Simulation summary

Crystal; Symmetry; Functional; Result
CaLa2Co2; Cmmm; r²SCAN; "shear modulus G 13.7 GPa; Young's modulus 34.6 GPa; Poisson ratio 0.27; ρ 4.99 g/cc; bulk modulus 21.8 GPa; universal anisotropy index (5G_V/GR + KV/KR − 6) 1.4"
Sr2ThIr8PbGe6Si2; P4/mmm; PBEsol; "shear modulus G 77 GPa; Young's modulus 193 GPa"
MgFe2B6; Immm; r²SCAN; "shear modulus G 131 GPa; Young's modulus 324 GPa; Poisson ratio 0.24; ρ 4.39 g/cc; bulk modulus 200 GPa; universal anisotropy index (5G_V/GR + KV/KR − 6) 1.1"
Ti3FePd12; P4/mmm; r²SCAN; "shear modulus G 91.5 GPa; Young's modulus 237 GPa; Poisson ratio 0.30; ρ 10.4 g/cc; bulk modulus 194 GPa; universal anisotropy index (5G_V/GR + KV/KR − 6) 0.43"
NiSi2P3; Imm2; r²SCAN; "shear modulus G 62.3 GPa; Young's modulus 158 GPa; Poisson ratio 0.27; ρ 3.35 g/cc; bulk modulus 115 GPa; universal anisotropy index (5G_V/GR + KV/KR − 6) 0.51"
BaSr2F6; I4/mmm; r²SCAN; "shear modulus G 31.4 GPa; Young's modulus 81.7 GPa; Poisson ratio 0.30; ρ 4.54 g/cc; bulk modulus 69.1 GPa; universal anisotropy index (5G_V/GR + KV/KR − 6) 0.02"
CuCrO4; Imma; r2SCAN+rVV10; "shear modulus G 30.7 GPa; Young's modulus 80.2 GPa; Poisson ratio 0.31; ρ 4.31 g/cc; bulk modulus 50.4 GPa; universal anisotropy index (5G_V/GR + KV/KR − 6) 3.6"
CaIrCuSi2; I-4m2; r²SCAN; "shear modulus G 58.7 GPa; Young's modulus 152 GPa; Poisson ratio 0.30; ρ 7.12 g/cc; bulk modulus 125 GPa; universal anisotropy index (5G_V/GR + KV/KR − 6) 0.46"